Compound	Space group	Theory	Result
Nb5As	#65	r2SCAN meta-GGA	unit-cell volume (Z = 2) 208.8 Å³
ordered Pb2TeBr0.5Cl1.5	#8	r2SCAN+rVV10	cell volume V 653.2 Å³; number of atoms in the cell 20